DFT results

- C₄Ta₃Zr in I4/mmm: r²SCAN bulk modulus 312 GPa
- Ca₄GeInN₂ in Amm2: r²SCAN N(EF) 0.21 per eV per atom
- LaPtAuGa2 in P4/nmm: r²SCAN first-neighbor distance r(Pt–Ga) 2.47 Å, first-neighbor distance r(Au–Ga) 2.63 Å, first-neighbor distance r(La–Ga) 3.34 Å
- MnS₃Y in Pnma: r²SCAN N(EF) 0.15 per eV per atom
- Mn₂NiO₆ in P-31m: r²SCAN+U mass density 5.16 g cm⁻³
- AgBr₁₂Sb₂ in P-1, +2.4% biaxial strain in the (001) plane: HSE06+D3(BJ) calculated E_gap 0.00 eV
- Cd₄Ge₂La₂Rh in I4/mmm: r²SCAN calculated E_gap 0.00 eV
- AlPd₄Pt₄ in I4/mmm: r²SCAN shortest Pd–Pd distance 2.70 Å, first-neighbor distance r(Pd–Al) 2.72 Å, first-neighbor distance r(Pt–Al) 2.73 Å